Calculated properties

MnPdS2 [R-3m, #166], (11-20) surface plane, 4.7 Å thick layer; MACE-MPA-0 (machine-learned potential); E_surf 0.67 J m-2
MoO3 (molybdic oxide) [P6_3cm, #185], (21-31) surface plane; DFT-r2SCAN; E_surf 0.54 J m-2
VWMoRu [F-43m], (110) surface, 10.8 Å film; DFT-r2SCAN; E_surf 2.90 J m-2
ZrMnFe [Imma], (103) surface; DFT-r2SCAN; E_surf 2.07 J m-2
Rh3Sn2Si [P-62m, #189], (0001) surface plane; DFT-r2SCAN; E_surf 1.37 J m-2
LaNiP [P6_3/mmc, #194], (10-13) surface plane, spin-restricted; DFT-r2SCAN; E_surf 1.29 J m-2
K18VAs5S24 [P-4, #81], (116) surface plane; DFT-r2SCAN; E_surf 0.31 J m-2
AgHgGaS3 [Cm, #8], (31-1) surface plane; DFT-r2SCAN; E_surf 0.32 J m-2
Hf6O [R-3, #148], (11-23) surface plane; DFT-r2SCAN; E_surf 1.97 J m-2
V2Cr2SiB6 [Cmmm], (081) surface, no spin; DFT-r2SCAN; E_surf 2.27 J m-2
Mo3Au2Si4 [I4/mmm, #139], (001) surface plane; DFT-r2SCAN; E_surf 1.38 J m-2
Ta2Nb5W5 [C2/m, #12], (30-1) surface plane; DFT-r2SCAN; E_surf 2.81 J m-2
FePtP6 [Pn-3], (100) surface, no spin; DFT-r2SCAN; E_surf 1.39 J m-2
TlCu4S3 [P4/mmm], (102) surface; DFT-r2SCAN; E_surf 0.26 J m-2
Fe2BP3O12 [P6_3/m, #176], (10-11) surface plane, terminated by O (out of FePO2) over O, FePO (out of FePO2) and O; r2SCAN+U; E_surf 0.65 J m-2
MgNbIrZn [F-43m, #216], (110) surface plane; DFT-r2SCAN; E_surf 1.98 J m-2
Mn4RhCo3 [I4/mmm, #139], (100) surface plane, 6.1 Å thick layer; DFT-PBEsol; E_surf 2.64 J m-2
MnGa3 [P42/mnm], (100) surface, ending in half a plane of Ga over Mn; DFT-r2SCAN; E_surf 1.11 J m-2
KGe2N3 [Cmc2_1, #36], (010) surface plane; r2SCAN+rVV10; E_surf 1.34 J m-2
Ag3SbSe2S2 [C2, #5], (110) surface plane; r2SCAN+rVV10; E_surf 0.38 J m-2
Ho2Pt [Pnma, #62], (011) surface plane; DFT-r2SCAN; E_surf 1.24 J m-2
TiNiSi-type MnCoSi, (100) surface plane, terminated by Mn over Co; DFT-r2SCAN; E_surf 2.16 J m-2
Ruddlesden-Popper barium orthoplumbate [I4/mmm, #139], (110) surface plane; DFT-r2SCAN; E_surf 0.76 J m-2
MgSi2C2 [R-3m, #166], (10-14) surface plane; DFT-r2SCAN; E_surf 1.81 J m-2